Calculated properties

Crystal & Symmetry & Functional & Result \\
\hline
trigonal SnGeCO & P3m1, No. 156 & r²SCAN+rVV10 & volume of the unit cell 60.97 Å³; number of formula units Z 1 \\
CoO2 & P42/mnm & r2SCAN & volume of the unit cell (6 atoms) 51.12 Å³ \\
tetragonal CuCsF3 & I4/mcm, No. 140 & HSE06 & volume of the unit cell 348.2 Å³; number of formula units Z 4 \\
LaAuZnGa2 & I-4m2 & HSE06 & volume of the unit cell 203.6 Å³; number of atoms in the cell 10 \\
hexagonal Fe3Ir3CrV & P-6m2, No. 187 & MACE-MPA-0 (machine-learned potential) & volume of the unit cell 103.5 Å³; number of atoms in the cell 8 \\
Al3GaS6 & P1 & WC & volume of the unit cell 212.8 Å³; number of formula units Z 1 \\
trigonal AlInSrAs2 & P-3m1, No. 164 & r²SCAN+rVV10 & volume of the unit cell 262.4 Å³; number of formula units Z 2; volume per atom 26.24 Å³ \\
rhombohedral bismuth telluride & R-3m, No. 166 & PET-OMAD-S+D3(BJ) (machine-learned potential) & volume of the unit cell (hexagonal axes) 473.3 Å³; number of formula units Z 3 \\
γ-triphosphorus pentanitride & Imm2, No. 44 & PET-OMat-S (machine-learned potential) & volume of the unit cell 154.8 Å³; number of atoms in the cell 16 \\
cubic Ni2ReSi & Fm-3m, No. 225 & SevenNet-l3i5 (machine-learned potential) & volume of the unit cell (16 atoms) 196.3 Å³; volume per atom 12.27 Å³ \\
α-manganese selenide & Fm-3m, No. 225 & PBE & volume of the unit cell 157.3 Å³; number of atoms in the cell 8; volume per atom 19.66 Å³ \\
orthorhombic TiCu3 & Pmmn, No. 59 & r2SCAN & volume of the unit cell 100.8 Å³; number of atoms in the cell 8; volume per atom 12.60 Å³ \\
tetragonal potassium hexabromostannate & P4/mnc, No. 128 & LAK & volume of the unit cell (18 atoms) 589.8 Å³ \\
stishovite (silica) & - & PBEsol & volume of the unit cell 47.13 Å³; number of formula units Z 2; volume per atom 7.854 Å³ \\
trigonal Al2GaSb2As & P3m1, No. 156 & PBE & volume of the unit cell (6 atoms) 168.5 Å³; volume per atom 28.08 Å³ \\
monoclinic CoSc5 & C2/m, No. 12 & r2SCAN & volume of the unit cell 258.5 Å³; number of formula units Z 2 \\
rhombohedral LaLi2KCl6 & R3, No. 146 & HSE06 & volume of the unit cell (hexagonal axes, Z = 3) 778.7 Å³ \\
cubic cerium phosphide & Fm-3m, No. 225 & PBEsol & volume of the unit cell (Z = 4) 186.3 Å³ \\
trigonal In2PSb & P3m1, No. 156 & r2SCAN & volume of the unit cell 121.2 Å³; number of formula units Z 1; volume per atom 30.31 Å³ \\
hexagonal BaLiP & P-6m2, No. 187 & r²SCAN+rVV10 & volume of the unit cell 75.36 Å³; number of atoms in the cell 3 \\
Ti5Ga3 & I4/mcm & r2SCAN & volume of the unit cell (32 atoms) 518.4 Å³; volume per atom 16.20 Å³ \\
orthorhombic strontium yttrium oxide & Cmcm, No. 63 & r2SCAN & volume of the unit cell (Z = 4) 416.1 Å³ \\
tetragonal ZrCdN2 & I41/amd, No. 141 & r2SCAN & volume of the unit cell (Z = 4) 208.0 Å³ \\
monoclinic CuIrCoBa & Cm, No. 8 & SevenNet-l3i5 (machine-learned potential) & volume of the unit cell 167.9 Å³; number of atoms in the cell 8; volume per atom 20.99 Å³ \\
hexagonal gallium nitride & - & HISS & volume of the unit cell (Z = 2) 44.55 Å³ \\
triclinic C8H12O4 & P-1, No. 2 & r²SCAN+rVV10 & volume of the unit cell 187.7 Å³; number of formula units Z 1 \\
Al3Si2O7(OH)3 & P-1 & r2SCAN & volume of the unit cell 308.5 Å³; number of atoms in the cell 36 \\
orthorhombic Sn3GeO8 & Pmm2, No. 25 & PBE & volume of the unit cell 286.0 Å³; number of formula units Z 2 \\
monoclinic GaCs3As2 & C2/c, No. 15 & r2SCAN & volume of the unit cell (Z = 4) 1095 Å³ \\
L10 MnIr & - & r2SCAN & volume of the unit cell (2 atoms) 27.32 Å³ \\
L12 Pt3Fe & - & OFR2 & volume of the unit cell (Z = 1) 57.68 Å³ \\
MgCu4 & I4/m & r2SCAN & volume of the unit cell (10 atoms) 126.2 Å³; volume per atom 12.62 Å³ \\